compound	symmetry	method	result
tetragonal SrMnIrAs2	I-4m2, tetragonal	DFT (r2SCAN)	size of the Mn NMR quadrupolar coupling CQ 15.7 MHz; highest Mn NQR frequency 4.57 MHz; principal EFG component Vzz at the As site -11.3 ×10²¹ V/m²; EFG asymmetry parameter η at the As site 0.46; size of the As NMR quadrupolar coupling CQ 84.9 MHz; highest As NQR frequency 43.9 MHz
monoclinic RuOF2	P21/c, monoclinic	DFT (r2SCAN)	size of the O NMR quadrupolar coupling CQ 4.00 MHz; highest O NQR frequency 1.14 MHz
tetragonal silver selenate (Ag2SeO4)	I-42m, tetragonal	DFT (r2SCAN)	size of the O NMR quadrupolar coupling CQ 10.5 MHz; highest O NQR frequency 3.07 MHz
trigonal KScPuCl6	P-31c, trigonal	r2SCAN+U	size of the Sc NMR quadrupolar coupling CQ 4.29 MHz; highest Sc NQR frequency 0.909 MHz; principal EFG component Vzz at the Cl site -4.40 ×10²¹ V/m²; EFG asymmetry parameter η at the Cl site 0.90; size of the Cl NMR quadrupolar coupling CQ 8.69 MHz; highest Cl NQR frequency 4.89 MHz
tetragonal MgGa2SiN4	I-42m, tetragonal	DFT (r2SCAN)	size of the Ga NMR quadrupolar coupling CQ 4.40 MHz; highest Ga NQR frequency 2.20 MHz; principal EFG component Vzz at the Si site -0.76 ×10²¹ V/m²; EFG asymmetry parameter η at the Si site 0.00; principal EFG component Vzz at the N site -3.60 ×10²¹ V/m²; EFG asymmetry parameter η at the N site 0.24
rhombohedral Rb2Sr(SeO3)2	R-3m, rhombohedral	DFT (r2SCAN)	size of the Sr NMR quadrupolar coupling CQ 36.0 MHz; highest Sr NQR frequency 6.00 MHz; principal EFG component Vzz at the Se site -32.7 ×10²¹ V/m²; EFG asymmetry parameter η at the Se site 0.00; principal EFG component Vzz at the O site 13.6 ×10²¹ V/m²; EFG asymmetry parameter η at the O site 0.14
orthorhombic HfAsTe	Immm, orthorhombic	DFT (r2SCAN)	size of the As NMR quadrupolar coupling CQ 181 MHz; highest As NQR frequency 91.1 MHz; principal EFG component Vzz at the Te site 8.07 ×10²¹ V/m²; EFG asymmetry parameter η at the Te site 0.03
tetragonal Mn2CoZnN	P4/mmm, tetragonal	DFT (r2SCAN)	size of the Co NMR quadrupolar coupling CQ 58.2 MHz; highest Co NQR frequency 12.5 MHz; principal EFG component Vzz at the Zn site -0.45 ×10²¹ V/m²; EFG asymmetry parameter η at the Zn site 0.00; size of the Zn NMR quadrupolar coupling CQ 1.34 MHz; highest Zn NQR frequency 0.402 MHz
CaLaNi6Pt2B2	P6/mmm	DFT (r2SCAN)	size of the La NMR quadrupolar coupling CQ 133 MHz; highest La NQR frequency 28.6 MHz; principal EFG component Vzz at the Ni site 2.70 ×10²¹ V/m²; EFG asymmetry parameter η at the Ni site 0.95; size of the Ni NMR quadrupolar coupling CQ 10.6 MHz; highest Ni NQR frequency 6.03 MHz
CrAlB	Cmcm	DFT (r2SCAN)	size of the Al NMR quadrupolar coupling CQ 2.84 MHz; highest Al NQR frequency 0.811 MHz; principal EFG component Vzz at the B site 0.31 ×10²¹ V/m²; EFG asymmetry parameter η at the B site 0.35; size of the B NMR quadrupolar coupling CQ 0.302 MHz; highest B NQR frequency 0.154 MHz
rhombohedral Sc2BiS	R3m, rhombohedral	DFT (r2SCAN)	size of the S NMR quadrupolar coupling CQ 2.62 MHz; highest S NQR frequency 1.31 MHz
AgCdVO4	Pnma	DFT (r2SCAN)	size of the V NMR quadrupolar coupling CQ 2.98 MHz; highest V NQR frequency 0.629 MHz
monoclinic SrCrVO5	C2/c, monoclinic	r2SCAN+U	size of the Cr NMR quadrupolar coupling CQ 51.4 MHz; highest Cr NQR frequency 25.7 MHz; principal EFG component Vzz at the V site 1.53 ×10²¹ V/m²; EFG asymmetry parameter η at the V site 0.16; size of the V NMR quadrupolar coupling CQ 1.92 MHz; highest V NQR frequency 0.410 MHz
orthorhombic ZrZnGe	Pnma, orthorhombic	DFT (r2SCAN)	size of the Zn NMR quadrupolar coupling CQ 8.60 MHz; highest Zn NQR frequency 2.53 MHz; principal EFG component Vzz at the Ge site 8.59 ×10²¹ V/m²; EFG asymmetry parameter η at the Ge site 0.05; size of the Ge NMR quadrupolar coupling CQ 40.7 MHz; highest Ge NQR frequency 6.79 MHz
tetragonal ZrIrPtZn	I-4m2, tetragonal	DFT (r2SCAN)	size of the Zn NMR quadrupolar coupling CQ 2.42 MHz; highest Zn NQR frequency 0.727 MHz
NaBeCl3	P-1	r2SCAN+rVV10	size of the Be NMR quadrupolar coupling CQ 0.336 MHz; highest Be NQR frequency 0.189 MHz
tetragonal ScMg2Pt9	P4/mmm, tetragonal	DFT (r2SCAN)	size of the Mg NMR quadrupolar coupling CQ 0.271 MHz; highest Mg NQR frequency 0.081 MHz
rhombohedral MnCr3Te8	R-3m, rhombohedral	r2SCAN+rVV10	size of the Cr NMR quadrupolar coupling CQ 2.08 MHz; highest Cr NQR frequency 1.04 MHz
cubic Mn3Zn2N	P4132, cubic	DFT (r2SCAN)	size of the Zn NMR quadrupolar coupling CQ 2.30 MHz; highest Zn NQR frequency 0.685 MHz; principal EFG component Vzz at the N site 0.83 ×10²¹ V/m²; EFG asymmetry parameter η at the N site 0.75; size of the N NMR quadrupolar coupling CQ 0.413 MHz; highest N NQR frequency 0.387 MHz
triclinic GdVO3	P-1, triclinic	r2SCAN+U	size of the V NMR quadrupolar coupling CQ 8.56 MHz; highest V NQR frequency 1.83 MHz
monoclinic Sr2MgCu6Zn	C2/m, monoclinic	DFT (r2SCAN)	size of the Mg NMR quadrupolar coupling CQ 14.1 MHz; highest Mg NQR frequency 4.22 MHz; principal EFG component Vzz at the Zn site -7.53 ×10²¹ V/m²; EFG asymmetry parameter η at the Zn site 0.04; size of the Zn NMR quadrupolar coupling CQ 22.2 MHz; highest Zn NQR frequency 6.66 MHz
orthorhombic TiAlB4	Immm, orthorhombic	DFT (r2SCAN)	size of the Al NMR quadrupolar coupling CQ 4.51 MHz; highest Al NQR frequency 1.25 MHz; principal EFG component Vzz at the B site 0.97 ×10²¹ V/m²; EFG asymmetry parameter η at the B site 0.23; size of the B NMR quadrupolar coupling CQ 0.953 MHz; highest B NQR frequency 0.481 MHz
tetragonal Ca2Ir4Ge3As	P-4m2, tetragonal	DFT (r2SCAN)	size of the As NMR quadrupolar coupling CQ 47.8 MHz; highest As NQR frequency 23.9 MHz
triclinic C15H10BBrF2N2	P-1, triclinic	r2SCAN+rVV10	size of the Br NMR quadrupolar coupling CQ 545 MHz; highest Br NQR frequency 273 MHz